First-principles data

hexagonal TaV4P5 in P-6m2; r2SCAN meta-GGA; shear modulus G 117 GPa; Young modulus 290 GPa